Simulation summary

* monoclinic In2ZrSe3 [P21/m]: r2SCAN+rVV10 lattice strain on going from bulk to free-standing monolayer 0.0 %, interlayer distance in the bulk crystal 9.03 angstrom, shortest interlayer contact distance d_min 3.60 angstrom